Ca-Ir-Zn compound Ca2IrZn7 [P-4m2, no. 115] by r2SCAN => EFG tensor eigenvalue Vzz for Ca 0.25 ×10²¹ V/m², Ca quadrupolar asymmetry parameter ηQ 0.83, Ca quadrupolar coupling magnitude 0.249 MHz, Ca NQR frequency ν_NQR (highest line) 0.049 MHz
VIr3Ga2 [P4/mmm] by r2SCAN => EFG tensor eigenvalue Vzz for V 0.86 ×10²¹ V/m², V quadrupolar asymmetry parameter ηQ 0.11, V quadrupolar coupling magnitude 1.08 MHz, V NQR frequency ν_NQR (highest line) 0.230 MHz, EFG tensor eigenvalue Vzz for Ga -2.24 ×10²¹ V/m², Ga quadrupolar asymmetry parameter ηQ 0.04
TaNdNaKO5 [P4/nmm, no. 129] by r2SCAN => EFG tensor eigenvalue Vzz for K 1.88 ×10²¹ V/m², K quadrupolar asymmetry parameter ηQ 0.00, K quadrupolar coupling magnitude 2.74 MHz, K NQR frequency ν_NQR (highest line) 1.37 MHz, EFG tensor eigenvalue Vzz for Na 0.68 ×10²¹ V/m², Na quadrupolar asymmetry parameter ηQ 0.00
Hf4Ti2Al3N3 (hafnium titanium aluminum nitride) [C2/c, no. 15] by r2SCAN => EFG tensor eigenvalue Vzz for Ti 1.03 ×10²¹ V/m², Ti quadrupolar asymmetry parameter ηQ 0.26, Ti quadrupolar coupling magnitude 6.16 MHz, Ti NQR frequency ν_NQR (highest line) 1.31 MHz
Pd-Cu compound Pd3Cu [I4/mmm, no. 139] by r2SCAN => EFG tensor eigenvalue Vzz for Cu 0.63 ×10²¹ V/m², Cu quadrupolar asymmetry parameter ηQ 0.00, Cu quadrupolar coupling magnitude 3.37 MHz, Cu NQR frequency ν_NQR (highest line) 1.69 MHz
C30H34O2 [P-1] by r2SCAN+rVV10 => EFG tensor eigenvalue Vzz for O -18.9 ×10²¹ V/m², O quadrupolar asymmetry parameter ηQ 0.31, O quadrupolar coupling magnitude 11.7 MHz, O NQR frequency ν_NQR (highest line) 3.45 MHz
HfCu2Te2Se [C2/m, no. 12] by r2SCAN => EFG tensor eigenvalue Vzz for Hf -14.4 ×10²¹ V/m², Hf quadrupolar asymmetry parameter ηQ 0.01, Hf quadrupolar coupling magnitude 1175 MHz, Hf NQR frequency ν_NQR (highest line) 252 MHz, EFG tensor eigenvalue Vzz for Se -16.0 ×10²¹ V/m², Se quadrupolar asymmetry parameter ηQ 0.21
RaHBr [P4/nmm, no. 129] by r2SCAN+rVV10 => EFG tensor eigenvalue Vzz for Ra 5.24 ×10²¹ V/m², Ra quadrupolar asymmetry parameter ηQ 0.00, EFG tensor eigenvalue Vzz for H -0.028 ×10²¹ V/m², H quadrupolar asymmetry parameter ηQ 0.00, H quadrupolar coupling magnitude 0.0019 MHz, H NQR frequency ν_NQR (highest line) 0.0015 MHz
NaAgSnCl4 (sodium silver tin chloride) [Imma, no. 74] by r2SCAN+rVV10 => EFG tensor eigenvalue Vzz for Sn -3.69 ×10²¹ V/m², Sn quadrupolar asymmetry parameter ηQ 0.69
Ba4Sb2SiS11 [Cmc21, no. 36] by r2SCAN+rVV10 => EFG tensor eigenvalue Vzz for Si -0.91 ×10²¹ V/m², Si quadrupolar asymmetry parameter ηQ 0.54
UCo6Ge6 [P6/mmm] by r2SCAN => EFG tensor eigenvalue Vzz for Co -1.81 ×10²¹ V/m², Co quadrupolar asymmetry parameter ηQ 0.43, Co quadrupolar coupling magnitude 18.4 MHz, Co NQR frequency ν_NQR (highest line) 3.87 MHz
La2Au7Zn12 [P-3] by r2SCAN => EFG tensor eigenvalue Vzz for La -9.17 ×10²¹ V/m², La quadrupolar asymmetry parameter ηQ 0.00, La quadrupolar coupling magnitude 45.7 MHz, La NQR frequency ν_NQR (highest line) 9.78 MHz
Ag2NiBr6 (silver nickel bromide) [P21/c, no. 14] by r2SCAN+U+rVV10 => EFG tensor eigenvalue Vzz for Ag -5.10 ×10²¹ V/m², Ag quadrupolar asymmetry parameter ηQ 0.14, EFG tensor eigenvalue Vzz for Ni 7.16 ×10²¹ V/m², Ni quadrupolar asymmetry parameter ηQ 0.08, Ni quadrupolar coupling magnitude 28.0 MHz, Ni NQR frequency ν_NQR (highest line) 14.0 MHz
ZnLaAsN [P63mc, no. 186] by r2SCAN => EFG tensor eigenvalue Vzz for N 2.61 ×10²¹ V/m², N quadrupolar asymmetry parameter ηQ 0.00, N quadrupolar coupling magnitude 1.29 MHz, N NQR frequency ν_NQR (highest line) 0.966 MHz
SrRhSb (strontium rhodium antimonide) [P21/c, no. 14] by r2SCAN+rVV10 => EFG tensor eigenvalue Vzz for Sb -17.3 ×10²¹ V/m², Sb quadrupolar asymmetry parameter ηQ 1, Sb quadrupolar coupling magnitude 227 MHz, Sb NQR frequency ν_NQR (highest line) 60.1 MHz
Ba2TiTe4 (barium titanium telluride) [P21/m, no. 11] by r2SCAN+rVV10 => EFG tensor eigenvalue Vzz for Ti 1.39 ×10²¹ V/m², Ti quadrupolar asymmetry parameter ηQ 0.65, Ti quadrupolar coupling magnitude 8.31 MHz, Ti NQR frequency ν_NQR (highest line) 1.70 MHz